Computed values

1. Co3O2(TeO3) (space group P-1): PET-OMat, harmonic, at constant volume, on a structure that the potential relaxed and DFT didn't harmonic heat capacity at 298 K by a learned potential 186.3 J/(mol K)
2. CuAl2-type Ta2Ni (space group No. 140): PET-OMAD-S (machine-learned potential) lowest optical phonon at the zone centre (negative if imaginary) 96.09 cm⁻¹, mean linear thermal expansion coefficient at 300 K 8.046 10⁻⁶/K, thermal expansion coefficient across the c axis at 300 K 8.700 10⁻⁶/K, thermal expansion coefficient along the c axis at 300 K 6.739 10⁻⁶/K, mean Grüneisen parameter at 300 K 1.868, heat capacity at constant pressure at 300 K 72.27 J/(mol K)
3. La2Pt3Ge (space group No. 25): r2SCAN energy above hull 29 meV/atom, cohesive energy 5.95 eV/atom, states at Fermi level 0.49 per eV per atom, unenhanced Sommerfeld coefficient 6.96 mJ/(mol K²), density 11.43 g/cm³, formation energy with spin-orbit coupling -1.127 eV/atom
4. RbCo2Se2 (space group No. 139): PBEsol+DMFT electronic heat capacity coefficient γ 35.090 mJ/(mol K²)
5. La6YGa2 (space group C2/m): r2SCAN energy above hull 48 meV/atom, cohesive energy 4.01 eV/atom, states at Fermi level 0.94 per eV per atom, unenhanced Sommerfeld coefficient 19.89 mJ/(mol K²), density 6.06 g/cm³
6. La2TiPd3Ge4 (space group P-4m2): r2SCAN energy above hull 35 meV/atom, cohesive energy 4.90 eV/atom, states at Fermi level 0.47 per eV per atom, unenhanced Sommerfeld coefficient 11.1 mJ/(mol K²), density 7.85 g/cm³
7. CaNiIn2 (space group No. 63), element: In: r2SCAN, harmonic ratio of the lowest phonon gap's upper edge to its lower (1 if there is no gap) by r2SCAN 1, zero-point energy by r2SCAN 24.2 meV per atom, vibrational entropy at 298 K by r2SCAN 154.8 J/(mol K), mean frequency of In's vibrations by r2SCAN 107 cm⁻¹, mean force constant of In by r2SCAN 89 N/m, root-mean-square displacement of In along one axis at 0 K by r2SCAN 0.0398 Å
8. CuCd26Se26I (space group No. 216), element: I: r2SCAN, harmonic zero-point energy by r2SCAN 22.3 meV per atom, vibrational entropy at 298 K by r2SCAN 2371 J/(mol K), mean frequency of I's vibrations by r2SCAN 80 cm⁻¹, mean force constant of I by r2SCAN 54 N/m, root-mean-square displacement of I along one axis at 0 K by r2SCAN 0.0465 Å, root-mean-square displacement of I along one axis at 298 K by r2SCAN 0.161 Å